DFT results

[r²SCAN+SOC] Zr2PdAs3 [No. 115]: cell volume (6 atoms) = 113.4 Å³
[r2SCAN] CaLaAu3 [No. 63]: cell volume V (20 atoms) = 495.2 Å³
[HSE06] ludwigite (Mg2FeO2(BO3)): unit cell volume = 342.0 Å³, number of atoms in the cell = 36
[r²SCAN+rVV10] NaGdSe2 [No. 166]: cell volume V (hexagonal axes) = 307.7 Å³, number of atoms in the cell = 12
[r²SCAN+rVV10] Ag8MnIn7Te12Se3I [No. 1]: unit cell volume (32 atoms) = 1031 Å³
[OFR2] Sr2ZnO2Br2 [C2/m]: cell volume = 300.0 Å³, number of formula units Z = 2
[r2SCAN] Ca2In2O5 [Ima2]: unit-cell volume = 510.1 Å³, number of atoms in the cell = 36
[PBE+D3(BJ)] CdNSe3 [No. 12]: unit-cell volume (20 atoms) = 432.7 Å³
[PBE] CdIn2Se2Te2 [No. 39]: cell volume V = 950.9 Å³, number of formula units Z = 4
[PBEsol] K2Bi4S7 [C2/c]: cell volume V (52 atoms) = 1464 Å³
[PBEsol] SmPtGa3 [No. 119] (remark: not the ground state): unit cell volume = 185.8 Å³, number of atoms in the cell = 10, volume per atom = 18.58 Å³
[r2SCAN] Y2Si [No. 140]: unit cell volume = 306.4 Å³, number of formula units Z = 4
[MACE-MPA-0 (machine-learned potential)] FeIrB [No. 43]: unit-cell volume (Z = 16) = 565.7 Å³
[r2SCAN] Pt6Cu5 [No. 1]: conventional cell volume (Z = 1) = 151.2 Å³, volume per atom = 13.75 Å³
[r2SCAN] Li2PbTiO4 [No. 121]: volume of the unit cell = 197.8 Å³, number of formula units Z = 2
[r²SCAN+rVV10] RbTe [No. 51]: unit cell volume = 299.8 Å³, number of atoms in the cell = 8